## V₂Te₃ [P1̄, no. 2]
r2SCAN results
energy above hull (E_hull): 4 meV per atom
atomisation energy per atom: 3.81 eV atom⁻¹
N(E_F): 0.26 per eV per atom
band-structure Sommerfeld coefficient γ_band: 3.05 mJ/(mol K²)
calculated density: 6.37 g/cm^3
ΔH_f (incl. SOC): -0.569 eV atom⁻¹

## Ni₅GaSe₂ [I4/mmm, no. 139]
PBEsol+DMFT results
Sommerfeld parameter γ: 14.584 mJ/(mol K²)

## Nb₆Mo₅Ga [Immm, no. 71]
r2SCAN results
energy above hull (E_hull): 41 meV per atom
atomisation energy per atom: 5.96 eV atom⁻¹
N(E_F): 0.56 per eV per atom
band-structure Sommerfeld coefficient γ_band: 15.8 mJ/(mol K²)
calculated density: 9.18 g/cm^3

## YAu2Zn2Ga2 [R-3m]
r2SCAN results
energy above hull (E_hull): 84 meV per atom
atomisation energy per atom: 3.23 eV atom⁻¹
N(E_F): 0.33 per eV per atom
band-structure Sommerfeld coefficient γ_band: 5.46 mJ/(mol K²)
calculated density: 9.82 g/cm^3
ΔH_f (incl. SOC): -0.445 eV atom⁻¹

## KCuS [Pnma]
r²SCAN+rVV10 results
isochoric heat capacity C_V at T = 50 K: 29.4 J/(mol K)
isochoric heat capacity C_V at T = 100 K: 49.8 J/(mol K)
isochoric heat capacity C_V at T = 200 K: 64.8 J/(mol K)
isochoric heat capacity C_V at T = 298 K: 69.6 J/(mol K)
isochoric heat capacity C_V at T = 600 K: 73.5 J/(mol K)
isochoric heat capacity C_V at T = 1000 K: 74.4 J/(mol K)

## W₄Cu [I4/m, no. 87]
PBEsol+DMFT results
Sommerfeld parameter γ: 9.430 mJ/(mol K²)

## MoCrGaC [P6̄m2, no. 187]
r2SCAN results
energy above hull (E_hull): 10 meV per atom
atomisation energy per atom: 5.02 eV atom⁻¹
N(E_F): 0.37 per eV per atom
band-structure Sommerfeld coefficient γ_band: 3.48 mJ/(mol K²)
calculated density: 7.62 g/cm^3

## Ti₄Ru₃Zn [Pmmm, no. 47]
r2SCAN results
energy above hull (E_hull): 31 meV per atom
atomisation energy per atom: 5.55 eV atom⁻¹
N(E_F): 0.31 per eV per atom
band-structure Sommerfeld coefficient γ_band: 5.92 mJ/(mol K²)
calculated density: 7.96 g/cm^3